K-Pt-Ag compound K₂PtAg₃ in P6₃/mmc / r²SCAN+rVV10 / cell volume 264.2 Å³ / number of atoms in the cell 12
lanthanum telluride LaTe₃ in Cmcm / AM05 / cell volume (16 atoms) 523.8 Å³
ordered Cs₀.₂Rb₀.₈Cl in Immm / DFT-PBEsol / cell volume (20 atoms) 725.1 Å³
CsAsTeO6 in P4122 / DFT-r2SCAN / cell volume (36 atoms) 481.3 Å³
tantalum molybdenum carbide TaMo₂C in P6₃/mmc / DFT-PBEsol / cell volume (Z = 2) 110.4 Å³
cesium potassium gallium phosphide Cs₂KGaP₂ in Ibam / r²SCAN+rVV10 / cell volume (24 atoms) 757.9 Å³
CaF2 in Fm-3m / SevenNet-0 (machine-learned potential) / cell volume 168.1 Å³ / number of formula units Z 4 / volume per atom 14.01 Å³
cubic antiperovskite Sr₃SnO / DFT-PBEsol / cell volume (Z = 1) 132.0 Å³
copper zirconium sulfide CuZr₂S₄ in Fd3̄m / DFT-r2SCAN / cell volume 1126 Å³ / number of formula units Z 8 / volume per atom 20.10 Å³
GeBiSe₃ in R3̄ / r²SCAN+rVV10 / cell volume (hexagonal axes) 834.3 Å³ / number of formula units Z 6
palladium gallium aluminum germanide PdGa₂Al₂Ge in R3m / PET-OMat-S (machine-learned potential) / cell volume (hexagonal axes) 340.6 Å³ / number of formula units Z 3
NbPt2S3Se3 in P3m1 / vdW-DF / cell volume (Z = 1) 204.6 Å³
Sn2CGe in P3m1 / SevenNet-l3i5 (machine-learned potential) / cell volume 91.33 Å³ / number of formula units Z 1 / volume per atom 22.83 Å³
KNaCuF6 in P312 / DFT-r2SCAN / cell volume 143.5 Å³ / number of formula units Z 1
Cs2VSe3 in C2/m / r²SCAN+rVV10 / cell volume (24 atoms) 876.0 Å³
Ca₄Ir₂TiPtN₄ in Fmmm / DFT-r2SCAN / cell volume (48 atoms) 783.3 Å³
Zn4SnSiGe2P8 in Cm / DFT-PBEsol / cell volume (32 atoms) 646.0 Å³ / volume per atom 20.19 Å³
Ca4CuAg in C2/c / DFT-r2SCAN / cell volume (24 atoms) 735.6 Å³
yttrium scandium chloride YScCl₂ in P2/m / PBE+D3(BJ) / cell volume 198.0 Å³ / number of atoms in the cell 8
SiC in P6₃/mmc / PET-MAD-S 1.6 (machine-learned potential) / cell volume 33.30 Å³ / number of formula units Z 2
Hf2TiS6 in C2/m / rev-vdW-DF2 / cell volume (Z = 2) 376.6 Å³
titanium cobalt carbide Ti₃Co₂₀C₆ in Fm3̄m / DFT-PBE / cell volume 1114 Å³ / number of atoms in the cell 116
molybdenum boride MoB₂ in R3̄m / DFT-r2SCAN / cell volume (hexagonal axes) 243.0 Å³ / number of formula units Z 9
SiGe in R-3m / DFT-PBE / cell volume (hexagonal axes) 264.0 Å³ / number of formula units Z 6
Li4TiO4 in Cmcm / DFT-r2SCAN / cell volume 355.0 Å³ / number of formula units Z 4
rubidium yttrium iodide Rb₃YI₆ in R3̄ / DFT-HSE06 / cell volume (hexagonal axes) 1572 Å³ / number of atoms in the cell 30
HfNb5CN5 in P3m1 / DFT-r2SCAN / cell volume 132.2 Å³ / number of formula units Z 1
Yb-Pd-Pt compound Yb₂PdPt₅ in I4/mmm / OFR2 / cell volume 256.2 Å³ / number of formula units Z 2
Pt-Ga compound Pt₃Ga in P4/mbm / DFT-r2SCAN / cell volume (Z = 4) 239.4 Å³
VMo₃S₇Se in Cm / rVV10 / cell volume (Z = 2) 447.3 Å³ / volume per atom 18.64 Å³
barium gallium germanide Ba₂Ga₃Ge in Fmmm / DFT-r2SCAN / cell volume 1359 Å³ / number of atoms in the cell 48 / volume per atom 28.32 Å³
Sr2TiVO6 in P4/mmm / MACE-MPA-0 (machine-learned potential) / cell volume 121.5 Å³ / number of atoms in the cell 10 / volume per atom 12.15 Å³